Calculated properties

Within r2SCAN+U, MnAsO4 in P21/c (remark: without LO-TO splitting) is found to have a top optical phonon of 913 cm-1.
Within DFT-r2SCAN, tetragonal Au1 Ca1 Si1 Zn2 in I4mm (-3.6% uniaxial strain along [100], other dimensions held) (remark: without LO-TO splitting) is found to have a top optical phonon of 352 cm-1.